Computed values

HSE06 hybrid DFT gives CrVO4-type thallium(III) phosphate a calculated least direct gap of 2.92 eV. r2SCAN+rVV10 predicts that HfZrIr intermetallic [Fmmm] has a width of the hyperbolic range of photon energy of 0.00 eV, a chroma C* of 2, a lightness L* of 77, a redness a* of 1, a yellowness b* of -1 and a least plasma energy over polarisations of 3.14 eV. r2SCAN meta-GGA predicts that aluminum tantalate (AlTaO4) [C2/m] has a density of 6.41 g/cm³, an energy above competing phases of 7 meV/atom and a cohesive energy of 7.02 eV/atom. In the lab, AlTaO4 (alumotantite, Pbcn) shows a density of 7.47 g/cm³. DFT (PBEsol) predicts that AlB2-type hafnium diboride (-2.4% [0001] uniaxial strain, lateral dimensions fixed) has a resistivity times mean free path, ρλ (along c) of 25.40 10⁻¹⁶ Ω m², an energy relative to the unstrained cell of 8.471 meV/atom and a uniaxial stress, positive in tension of -11.85 GPa.